When Zn(H2SO4)2(HSO4)2 (P21/c) is calculated with r2SCAN+rVV10, the modulus of elasticity in shear is 15.6 GPa, the E is 38.7 GPa, the Poisson ratio is 0.24, the ρ is 2.67 g/cm^3, the bulk modulus (K) is 21.4 GPa and the universal elastic anisotropy (A$_{U}$) is 1.5.
We ran r2SCAN meta-GGA on Be10O7N2 (P3m1) and found that its modulus of elasticity in shear is 168 GPa and its E is 403 GPa.
We ran r2SCAN meta-GGA on MgHfAs2 (R-3m) and found that its modulus of elasticity in shear is 50.1 GPa, its E is 126 GPa, its Poisson ratio is 0.25, its ρ is 7.13 g/cm^3, its bulk modulus (K) is 85.4 GPa and its universal elastic anisotropy (A$_{U}$) is 0.19.
We ran r2SCAN meta-GGA on Hf6ON (R-3) and found that its modulus of elasticity in shear is 88.9 GPa, its E is 225 GPa, its Poisson ratio is 0.26, its ρ is 13.2 g/cm^3, its bulk modulus (K) is 159 GPa and its universal elastic anisotropy (A$_{U}$) is 0.15.